Formula & Space group & Case & Theory & Remark & Result \\
\hline
Li4AlCr3O8 & P2/m & - & r2SCAN+U shifted to the HSE06 gap & - & static index of refraction (electronic only) 1.94; high-frequency dielectric constant ε_∞ 3.75; n(589 nm) 1.97; zero-frequency electronic birefringence Δn(0) 0.125; optical anisotropy Δn (589 nm) 0.137; Abbe value 40 \\
monoclinic Sn2NpRbBr8 & P2/m & - & r2SCAN+rVV10 shifted to the HSE06 gap & - & refractive index at 589 nm at 34° to the c axis 2.05; refractive index n_b at 589 nm 2.08; refractive index at 589 nm for light polarized at 35° to a 2.15 \\
trigonal FrVS2O8 & P-3 & - & r2SCAN+U & - & zz component of the S electric-field-gradient tensor in its principal axis system -2.76 ×10²¹ V/m²; EFG asymmetry parameter η at the S site 0.00; S quadrupolar coupling constant C_Q (absolute value) 4.63 MHz; highest S NQR frequency 2.32 MHz \\
cubic Cu4AgHf & F-43m & - & r2SCAN-L & - & calculated band gap E_g 0.00 eV \\
monoclinic SnNiCuAg(010) & P21/m & 4.3 Å film & LDA & doubtful: it includes the strain energy of another functional's geometry & surface energy σ 1.39 J/m² \\
cubic GaCdIr2 & Fm-3m & - & LDA & without LO-TO splitting & highest optical phonon frequency at Γ 217 cm⁻¹ \\
tetragonal RuZr4 & I4/m & - & r2SCAN+SOC & doubtful: it includes the strain energy of another functional's geometry & heat of formation -0.28 eV atom⁻¹ \\
YFe2Br8 & Cm & - & r2SCAN+U+rVV10 & - & electron band mass 22.00 m₀ \\
orthorhombic AgMg5Y & Cmcm & - & r2SCAN & - & volume per atom 22.8 A^3/atom \\
a-Ge0.05Sb0.17Se0.78 & - & - & r2SCAN+rVV10 & a learned potential made the glass; this method failed its lab check; its conductivities tend to be low & AF thermal conductivity at 300 K 0.137 W/(m·K); 300 K thermal diffusivity 0.106 mm²/s \\
a-O0.6667Sn0.3333 & - & substitutional Cu on the Sn site, mean over sites & HSE06 & this method missed its lab check; a learned potential made the glass & ε_vert(-2→-1) − E_VBM 0.62 eV; vertical transition level (-2 → -1), depth below the conduction band minimum 1.71 eV \\
cubic In2Ba6O & Fm-3m & - & r2SCAN & - & optical dielectric constant (real part, 633 nm) -1.3; imaginary part of the dielectric function at 633 nm 11 \\
cubic AlNiGe & F-43m & +2.4% uniaxial strain along [110], other dimensions held & r2SCAN & - & mean nearest-neighbour (NN) spacing 2.430 Å; shortest Ni nearest-neighbour distance 2.429 Å; distance from nickel to the furthest atom in its first coordination sphere 2.451 Å \\
monoclinic NaCs2Se2 & C2/m & - & r2SCAN & - & non-SOC r2SCAN band gap 1.53 eV \\
tetragonal Al2Cu2IrNiTi2 & P-4m2 & - & r2SCAN & - & plasma frequency 3.18 eV; v_F,rms 2.84 ×10⁵ m/s; figure of merit ρ_0λ 14.3 ×10⁻¹⁶ Ω m²; minimum unscreened plasma frequency 3.07 eV; maximum plasma frequency 3.40 eV; resistivity × MFP along the best axis 13.1 ×10⁻¹⁶ Ω m² \\
monoclinic Al2Zn4SbAsSe4 & C2 & - & r2SCAN & - & heat of formation -0.68 eV atom⁻¹ \\